Simulation summary

## MnNiPd14 (P4/mmm)
r2SCAN results
volume: 15 Å³/atom

## Pb2SSe(110) (I41/amd), 6.4 Å slab
PBEsol results
work function: 4.4 eV